First-principles data

- VRb<sub>2</sub>Br<sub>2</sub>I<sub>4</sub> (space group I4/mmm, no. 139): DFT-PBEsol cell volume 642.6 Å³, number of atoms in the cell 18
- NbTi<sub>3</sub>C<sub>2</sub>N<sub>2</sub> (space group R-3m, no. 166): SOGGA volume of the unit cell (hexagonal axes) 236.1 Å³, number of atoms in the cell 24
- Mn<sub>2</sub>NbHf (space group P4/mmm, no. 123): DFT-r2SCAN volume of the unit cell 59.54 Å³, number of formula units Z 1
- LiAgSb<sub>2</sub>F<sub>12</sub> (space group R-3m, no. 166): DFT-PBEsol cell volume V (hexagonal axes, Z = 3) 830.0 Å³
- WHf<sub>3</sub>C<sub>4</sub> (space group C2/m, no. 12): MACE-MPA-0 (machine-learned potential) unit-cell volume (16 atoms) 190.7 Å³, volume per atom 11.92 Å³
- SnTl<sub>2</sub>S<sub>3</sub> (space group C2/m, no. 12): DFT (LDA) unit-cell volume (24 atoms) 606.2 Å³
- Mn<sub>3</sub>Si (space group Pm-3n, no. 223): DFT-r2SCAN (remark: doubtful) cell volume 90.70 Å³, number of atoms in the cell 8
- ZrTaCN (space group P3m1, no. 156): PET-OMat-S (machine-learned potential) unit cell volume (4 atoms) 48.20 Å³
- YCoSn3 (space group I4mm): DFT-r2SCAN volume of the unit cell (10 atoms) 228.8 Å³
- AcLaTl2S4 (space group P2/m): HSE12s conventional cell volume (Z = 1) 243.6 Å³
- Al<sub>3</sub>WTi<sub>2</sub>Sc<sub>2</sub> (space group I-4m2, no. 119): DFT-HSE06 unit-cell volume 276.7 Å³, number of formula units Z 2
- K2NaCuGe4 (space group Pmmn): DFT-PBE volume of the unit cell 458.4 Å³, number of atoms in the cell 16
- BiRbO<sub>3</sub> (space group C2/m, no. 12): r²SCAN+rVV10 volume of the conventional unit cell (20 atoms) 387.4 Å³
- Nb<sub>2</sub>Ti<sub>2</sub>ZrHfN<sub>6</sub> (space group Amm2, no. 38): SevenNet-l3i5 (machine-learned potential) cell volume 263.1 Å³, number of atoms in the cell 24, volume per atom 10.96 Å³
- ThPtSn (space group F-43m): DFT-PBE volume of the conventional unit cell (Z = 4) 317.2 Å³
- Al<sub>3</sub>W (space group C2, no. 5): DFT-r2SCAN unit cell volume (Z = 12) 734.9 Å³
- In<sub>5</sub>Te<sub>3</sub>S<sub>2</sub> (space group I4/mmm, no. 139): PET-MAD-S 1.6 (machine-learned potential) unit-cell volume 545.6 Å³, number of formula units Z 2
- Mn<sub>2</sub>BaAs<sub>2</sub> (space group I4/mmm, no. 139): B3LYP volume of the unit cell (10 atoms) 251.9 Å³
- NbVC<sub>2</sub> (space group P4/mmm, no. 123): PET-MAD-S 1.6 (machine-learned potential) cell volume 41.22 Å³, number of atoms in the cell 4
- In<sub>6</sub>As<sub>2</sub>Se<sub>5</sub>S (space group Pmm2, no. 25): r²SCAN+rVV10 unit cell volume 404.5 Å³, number of formula units Z 1
- ZnAuLaP<sub>2</sub> (space group P3m1, no. 156): DFT (LDA) cell volume (5 atoms) 98.31 Å³, volume per atom 19.66 Å³
- RhLiCs<sub>2</sub>Br<sub>6</sub> (space group P-3m1, no. 164): r²SCAN+rVV10 unit-cell volume (Z = 1) 301.9 Å³, volume per atom 30.19 Å³
- SnMgAg<sub>2</sub>Cl<sub>6</sub> (space group R3, no. 146): DFT-r2SCAN unit cell volume (hexagonal axes) 739.3 Å³, number of atoms in the cell 30
- SnRhTe (space group P2<sub>1</sub>/c, no. 14): r²SCAN+rVV10 unit cell volume (12 atoms) 267.7 Å³